Calculated properties

When Ga5As3Sb2 (Imm2) is calculated with WC, the theoretical band gap is 0.00 eV. Experiment gives GaAs0.6Sb0.4 (alloy, F-43m) a band gap of 0.95 eV (298 K, E0 transition; flash-evaporated films and bulk samples, optical measurement).

We ran r2SCAN+SOC on As2O5 (P212121) and found that its spin splitting of the valence band is 0.00 meV and its spin splitting ΔCB is 0.00 meV.

When monoclinic Ag1 Cu5 Ni2 (C2/m, monoclinic) ((010) biaxial strain, ε∥ = +2%, ε⊥ = 0) is calculated with DFT-r2SCAN, the DOS near EF (about ±0.2 eV) is 0.487 states/eV per atom, the spin polarisation near the Fermi level is -27.68 % and the largest local spin magnetic moment μ_spin is 0.475 Bohr magnetons.

When tetragonal Al1 Ga1 Mn2 Rh2 Ti2 (P4̄m2, tetragonal) is calculated with DFT-r2SCAN, the single-crystal elastic constant C11 is 277 GPa, the single-crystal elastic constant C12 is 46.8 GPa, the single-crystal elastic constant C13 is 123 GPa, the single-crystal elastic constant C33 is 212 GPa, the single-crystal elastic constant C44 is 101 GPa and the single-crystal elastic constant C66 is 12.7 GPa.

We ran DFT-PBEsol on trigonal Ga2 Ni3 Zn1 (P3̄m1, trigonal) and found that its softest optical mode frequency at q = 0 (negative if unstable) is 107.6 cm-1, its phonon-limited in-plane resistivity ρab at 300 K is 9.751 μΩ-cm, its ρph(300 K) along c is 9.913 μΩ-cm, its electron-phonon coupling parameter is 0.423 and its electronic mean free path ℓ at 300 K is 9.628 nm.

We ran DFT-r2SCAN on rhombohedral Au1 Ca2 Pd3 (R3̄m, rhombohedral) and found that its ε″ (interband, 0.5 eV) is 35, its ε″ (interband, 0.75 eV) is 37, its ε″ (interband, 1 eV) is 39, its ε″ (interband, 1.25 eV) is 25, its ε″ (interband, 1.5 eV) is 27 and its ε″ (interband, 2 eV) is 15.

When monoclinic Ca3 Cu2 Zn4 (C2/m, monoclinic) is calculated with DFT-r2SCAN, the single-crystal elastic constant C44 is 19.6 GPa, the single-crystal elastic constant C55 is 11.4 GPa, the single-crystal elastic constant C66 is 24.0 GPa, the single-crystal elastic constant C15 is 0.4 GPa, the single-crystal elastic constant C25 is -6.7 GPa and the single-crystal elastic constant C35 is -7.9 GPa.

We ran DFT-r2SCAN on rhombohedral Cu2 Ir1 Ni1 Sc4 (R3̄m, rhombohedral) and found that its bulk resistivity times mean free path along the axis where the product is largest is 12.3 ×10⁻¹⁶ Ω m².

When holes in Sr6HfO8 (Fm-3m) is calculated with r2SCAN+SOC, the maximum PF/τ at 300 K is 33 ×10¹⁰ W/(m K² s), the maximum PF/τ at 600 K is 38 ×10¹⁰ W/(m K² s) and the maximum PF/τ at 900 K is 40 ×10¹⁰ W/(m K² s).

When orthorhombic Ga2 S5 Sn2 (Pna2₁, orthorhombic) is calculated with r2SCAN shifted to the HSE06 gap, the refractive index extrapolated to infinite wavelength is 2.71, the electronic part of the relative permittivity (εel) is 7.35, the optical constant n at 589 nm is 3.05, the zero-frequency electronic birefringence Δn(0) is 0.145, the birefringence Δn at 589 nm is 0.311 and the optical absorption edge at 1 μm⁻¹ (direct transitions only) is 2.42 eV.

We ran r2SCAN+rVV10 on monoclinic C₁₀H₇FN₂O₂ (P2₁, monoclinic) and found that its formation energy per atom is -0.31 eV/atom.

We ran DFT-HSE06 on a (101̄0)-oriented surface of rhombohedral As1 La4 Te3 (R3̄m, rhombohedral) (6.4 Å thick film) and found that its work function φ is 2.98 eV.